tetragonal LiSrN (space group P4₂/mmc)
functional: r2SCAN+rVV10
E_form: -0.7 eV per atom

monoclinic CaCuAuSn₂ (space group P2/c)
functional: r2SCAN+D3(BJ)
remark: doubtful: it includes the strain energy of another functional's geometry
E_form: -0.4 eV per atom

C12H14N2O10U (space group P-1)
functional: r2SCAN+rVV10
E_form: -0.8 eV per atom

trigonal KCaSbCl₆ (space group P312)
functional: r2SCAN+rVV10
E_form: -1.9 eV per atom

rhombohedral BaAlGaB₂O₇ (space group R3)
functional: SevenNet-0+D3(BJ) (machine-learned potential)
E_form: -2.6 eV per atom

orthorhombic TaWN₂ (space group Cmc2₁)
functional: r2SCAN+D3(BJ)
E_form: -0.8 eV per atom

monoclinic C₇H₄O₃Pb (space group P2₁/c)
functional: r2SCAN+rVV10
E_form: -0.4 eV per atom

monoclinic SrY₂S₄ (space group C2/m)
functional: r2SCAN
E_form: -2.4 eV per atom

trigonal Ca₃MoO₅ (space group P3)
functional: r2SCAN
E_form: -2.8 eV per atom

monoclinic Ge₄Mo₃N₉ (space group Pm)
functional: r2SCAN
E_form: -0.3 eV per atom

HfNbCAs (space group P-6m2)
functional: r2SCAN
E_form: -0.9 eV per atom

tetragonal Hf₂TcB₂ (space group P4/mbm)
functional: r2SCAN
E_form: -0.9 eV per atom

orthorhombic V₃Rh₄Pd (space group Pmma)
functional: r2SCAN
E_form: -0.4 eV per atom

C18H6F10 (space group P-1)
functional: r2SCAN+rVV10
E_form: -0.5 eV per atom

HgSn2Se3 (space group I4/mmm)
functional: r2SCAN
E_form: -0.3 eV per atom

CsLiDy2S4 (space group Cmcm)
functional: r2SCAN+rVV10
E_form: -2.1 eV per atom

monoclinic Na₄HgF₇ (space group Cm)
functional: r2SCAN
E_form: -2.3 eV per atom

BaMnTeO6 (space group P312)
functional: r2SCAN+U
E_form: -2.0 eV per atom

Pb5Sn3Br16 (space group Cm)
functional: r2SCAN+rVV10
E_form: -0.9 eV per atom

trigonal Cr₄Zn₂CN (space group P3̄m1)
functional: BLYP
remark: doubtful: it includes the strain energy of another functional's geometry
E_form: -0.1 eV per atom

CuAl2SbSe2 (space group I-4m2)
functional: rSCAN
remark: doubtful: it includes the strain energy of another functional's geometry
E_form: -0.5 eV per atom

hexagonal RaZrS₃ (space group P6₃/mmc)
functional: r2SCAN+rVV10
E_form: -2.1 eV per atom

diaspore (aluminium oxyhydroxide)
functional: r2SCAN+rVV10
E_form: -2.5 eV per atom
experiment: formation enthalpy = -1000 kJ/mol (α, orthorhombic, 298.15 K)

orthorhombic beryllium silicon nitride
functional: PBEsol
E_form: -1.4 eV per atom

tetragonal ScTiO (space group P4/nmm), spin-restricted
functional: r2SCAN
E_form: -2.1 eV per atom

NbOI2Cl (space group C2)
functional: r2SCAN+rVV10
E_form: -1.5 eV per atom

tetragonal La₂TiPt₄Ga₃ (space group P4̄m2)
functional: r2SCAN
E_form: -1.1 eV per atom

Bi2SSe2 (space group R-3m)
functional: LDA
E_form: -0.5 eV per atom

monoclinic CrTiVTe₄ (space group Cm)
functional: r2SCAN
E_form: -0.7 eV per atom

orthorhombic SrAg₂GeS₄ (space group I222)
functional: r2SCAN
E_form: -0.9 eV per atom

tetragonal NbMnRh₁₄ (space group P4/mmm)
functional: r2SCAN
E_form: -0.2 eV per atom

Na3VB6O13 (space group P212121)
functional: PBE0
remark: it relaxed far from the starting structure
E_form: -2.5 eV per atom